## Hf₃Ni₂Si₃ (hafnium nickel silicide) [Cmcm]
r2SCAN results
rms displacement u_rms of Si along [100] at T = 298 K: 0.062 Å
rms displacement of Si along the b axis at 298 K: 0.073 Å
rms vibrational amplitude of silicon in the c direction at 298 K: 0.063 Å

## CaCuP₂O₇ [P2₁/c]
r2SCAN results
rms displacement u_rms of P along [100] at T = 298 K: 0.071 Å
rms displacement of P along the b axis at 298 K: 0.071 Å
rms vibrational amplitude of phosphorus in the c direction at 298 K: 0.068 Å
rms displacement u_rms of O along [100] at T = 298 K: 0.093 Å
rms displacement of O along the b axis at 298 K: 0.092 Å
rms vibrational amplitude of oxygen in the c direction at 298 K: 0.088 Å

## KFe2Se3 [Cmcm]
r2SCAN results
rms displacement u_rms of Se along [100] at T = 298 K: 0.157 Å
rms displacement of Se along the b axis at 298 K: 0.179 Å
rms vibrational amplitude of selenium in the c direction at 298 K: 0.132 Å

## LaNi2Si [R-3m]
r2SCAN results
rms vibrational amplitude of lanthanum in the c direction at 298 K: 0.098 Å
rms vibrational amplitude of lanthanum in a direction perpendicular to c at 298 K: 0.103 Å
rms vibrational amplitude of nickel in the c direction at 298 K: 0.104 Å
rms vibrational amplitude of nickel in a direction perpendicular to c at 298 K: 0.081 Å
rms vibrational amplitude of silicon in the c direction at 298 K: 0.107 Å
rms vibrational amplitude of silicon in a direction perpendicular to c at 298 K: 0.078 Å

## Ba₂MnScTe₅ (barium manganese scandium telluride) [Cmc2₁]
r2SCAN+rVV10 results
rms displacement u_rms of Ba along [100] at T = 298 K: 0.103 Å
rms displacement of Ba along the b axis at 298 K: 0.140 Å
rms vibrational amplitude of barium in the c direction at 298 K: 0.133 Å
rms displacement u_rms of Mn along [100] at T = 298 K: 0.135 Å
rms displacement of Mn along the b axis at 298 K: 0.144 Å
rms vibrational amplitude of manganese in the c direction at 298 K: 0.145 Å

## W-Ru compound WRu₃ [P-6m2]
r2SCAN results
rms vibrational amplitude of tungsten in the c direction at 298 K: 0.060 Å
rms vibrational amplitude of tungsten in a direction perpendicular to c at 298 K: 0.060 Å
rms vibrational amplitude of ruthenium in the c direction at 298 K: 0.057 Å
rms vibrational amplitude of ruthenium in a direction perpendicular to c at 298 K: 0.054 Å

## NaHoP2O7 [P21/c]
r2SCAN results
rms displacement u_rms of Na along [100] at T = 298 K: 0.136 Å
rms displacement of Na along the b axis at 298 K: 0.118 Å
rms vibrational amplitude of sodium in the c direction at 298 K: 0.137 Å
rms displacement u_rms of Ho along [100] at T = 298 K: 0.081 Å
rms displacement of Ho along the b axis at 298 K: 0.086 Å
rms vibrational amplitude of holmium in the c direction at 298 K: 0.079 Å

## BiInGa2S6 [C2/c]
r2SCAN results
rms displacement u_rms of Ga along [100] at T = 298 K: 0.098 Å
rms displacement of Ga along the b axis at 298 K: 0.106 Å
rms vibrational amplitude of gallium in the c direction at 298 K: 0.097 Å
rms displacement u_rms of S along [100] at T = 298 K: 0.127 Å
rms displacement of S along the b axis at 298 K: 0.116 Å
rms vibrational amplitude of sulfur in the c direction at 298 K: 0.105 Å

## CuAlSnS₄ (copper aluminum tin sulfide) [Imma]
r2SCAN results
rms displacement u_rms of Cu along [100] at T = 298 K: 0.110 Å
rms displacement of Cu along the b axis at 298 K: 0.107 Å
rms vibrational amplitude of copper in the c direction at 298 K: 0.108 Å
rms displacement u_rms of Al along [100] at T = 298 K: 0.084 Å
rms displacement of Al along the b axis at 298 K: 0.092 Å
rms vibrational amplitude of aluminum in the c direction at 298 K: 0.087 Å

## Zr5Sn3Se [P63/mcm]
r2SCAN results
rms vibrational amplitude of zirconium in the c direction at 298 K: 0.076 Å
rms vibrational amplitude of zirconium in a direction perpendicular to c at 298 K: 0.069 Å
rms vibrational amplitude of tin in the c direction at 298 K: 0.082 Å
rms vibrational amplitude of tin in a direction perpendicular to c at 298 K: 0.067 Å
rms vibrational amplitude of selenium in the c direction at 298 K: 0.061 Å
rms vibrational amplitude of selenium in a direction perpendicular to c at 298 K: 0.081 Å

## NaLi2LaP2 [P-3m1]
r2SCAN results
rms vibrational amplitude of phosphorus in the c direction at 298 K: 0.092 Å
rms vibrational amplitude of phosphorus in a direction perpendicular to c at 298 K: 0.083 Å

## Cu2HgSnTeSe3 [Cm]
r2SCAN+rVV10 results
rms displacement u_rms of Cu along [100] at T = 298 K: 0.143 Å
rms displacement of Cu along the b axis at 298 K: 0.143 Å
rms vibrational amplitude of copper in the c direction at 298 K: 0.149 Å
rms displacement u_rms of Hg along [100] at T = 298 K: 0.157 Å
rms displacement of Hg along the b axis at 298 K: 0.173 Å
rms vibrational amplitude of mercury in the c direction at 298 K: 0.149 Å

## Fe3B7O13Cl [R3c]
r2SCAN+U results
rms vibrational amplitude of chlorine in the c direction at 298 K: 0.111 Å
rms vibrational amplitude of chlorine in a direction perpendicular to c at 298 K: 0.096 Å

## K₂BeO₂ (potassium beryllium oxide) [P2₁/c]
r2SCAN results
rms displacement u_rms of O along [100] at T = 298 K: 0.125 Å
rms displacement of O along the b axis at 298 K: 0.148 Å
rms vibrational amplitude of oxygen in the c direction at 298 K: 0.142 Å

## Ba₆PdS₅ (barium palladium sulfide) [C2/m]
r2SCAN+rVV10 results
rms displacement u_rms of S along [100] at T = 298 K: 0.108 Å
rms displacement of S along the b axis at 298 K: 0.108 Å
rms vibrational amplitude of sulfur in the c direction at 298 K: 0.109 Å

## Sr₃ZnPtO₆ (strontium zinc platinum oxide) [R-3c]
r2SCAN results
rms vibrational amplitude of strontium in the c direction at 298 K: 0.080 Å
rms vibrational amplitude of strontium in a direction perpendicular to c at 298 K: 0.075 Å
rms vibrational amplitude of zinc in the c direction at 298 K: 0.070 Å
rms vibrational amplitude of zinc in a direction perpendicular to c at 298 K: 0.094 Å
rms vibrational amplitude of platinum in the c direction at 298 K: 0.053 Å
rms vibrational amplitude of platinum in a direction perpendicular to c at 298 K: 0.057 Å

## Ba₃TeSe₂ [P-3m1]
r2SCAN+rVV10 results
rms vibrational amplitude of barium in the c direction at 298 K: 0.106 Å
rms vibrational amplitude of barium in a direction perpendicular to c at 298 K: 0.104 Å
rms vibrational amplitude of tellurium in the c direction at 298 K: 0.105 Å
rms vibrational amplitude of tellurium in a direction perpendicular to c at 298 K: 0.108 Å
rms vibrational amplitude of selenium in the c direction at 298 K: 0.109 Å
rms vibrational amplitude of selenium in a direction perpendicular to c at 298 K: 0.106 Å

## RaFe₂Se₄ (radium iron selenide) [I4/m]
r2SCAN+rVV10 results
rms vibrational amplitude of radium in the c direction at 298 K: 0.203 Å
rms vibrational amplitude of radium in a direction perpendicular to c at 298 K: 0.135 Å
rms vibrational amplitude of iron in the c direction at 298 K: 0.091 Å
rms vibrational amplitude of iron in a direction perpendicular to c at 298 K: 0.117 Å
rms vibrational amplitude of selenium in the c direction at 298 K: 0.115 Å
rms vibrational amplitude of selenium in a direction perpendicular to c at 298 K: 0.122 Å

## Gd₃BiO₇ (gadolinium bismuth oxide) [P-1]
r2SCAN results
rms displacement u_rms of O along [100] at T = 298 K: 0.081 Å
rms displacement of O along the b axis at 298 K: 0.085 Å
rms vibrational amplitude of oxygen in the c direction at 298 K: 0.087 Å

## Mg₆Ge₂Si [Immm]
r2SCAN results
rms displacement u_rms of Mg along [100] at T = 298 K: 0.100 Å
rms displacement of Mg along the b axis at 298 K: 0.099 Å
rms vibrational amplitude of magnesium in the c direction at 298 K: 0.098 Å
rms displacement u_rms of Ge along [100] at T = 298 K: 0.085 Å
rms displacement of Ge along the b axis at 298 K: 0.083 Å
rms vibrational amplitude of germanium in the c direction at 298 K: 0.082 Å

## MgZn7O8 [Cm]
r2SCAN results
rms displacement u_rms of Mg along [100] at T = 298 K: 0.085 Å
rms displacement of Mg along the b axis at 298 K: 0.081 Å
rms vibrational amplitude of magnesium in the c direction at 298 K: 0.083 Å
rms displacement u_rms of Zn along [100] at T = 298 K: 0.087 Å
rms displacement of Zn along the b axis at 298 K: 0.086 Å
rms vibrational amplitude of zinc in the c direction at 298 K: 0.086 Å

## Nd₃WO₆(BO₃) [P6₃]
r2SCAN results
rms vibrational amplitude of neodymium in the c direction at 298 K: 0.068 Å
rms vibrational amplitude of neodymium in a direction perpendicular to c at 298 K: 0.068 Å
rms vibrational amplitude of tungsten in the c direction at 298 K: 0.058 Å
rms vibrational amplitude of tungsten in a direction perpendicular to c at 298 K: 0.060 Å
rms vibrational amplitude of boron in the c direction at 298 K: 0.075 Å
rms vibrational amplitude of boron in a direction perpendicular to c at 298 K: 0.072 Å

## YCo3Ga2 [P6/mmm]
r2SCAN results
rms vibrational amplitude of yttrium in the c direction at 298 K: 0.101 Å
rms vibrational amplitude of yttrium in a direction perpendicular to c at 298 K: 0.078 Å
rms vibrational amplitude of cobalt in the c direction at 298 K: 0.068 Å
rms vibrational amplitude of cobalt in a direction perpendicular to c at 298 K: 0.082 Å
rms vibrational amplitude of gallium in the c direction at 298 K: 0.070 Å
rms vibrational amplitude of gallium in a direction perpendicular to c at 298 K: 0.085 Å

## Ba₂SrAl₂As₄ (barium strontium aluminum arsenide) [C2/m]
r2SCAN+rVV10 results
rms displacement u_rms of Al along [100] at T = 298 K: 0.095 Å
rms displacement of Al along the b axis at 298 K: 0.095 Å
rms vibrational amplitude of aluminum in the c direction at 298 K: 0.103 Å
rms displacement u_rms of As along [100] at T = 298 K: 0.096 Å
rms displacement of As along the b axis at 298 K: 0.094 Å
rms vibrational amplitude of arsenic in the c direction at 298 K: 0.098 Å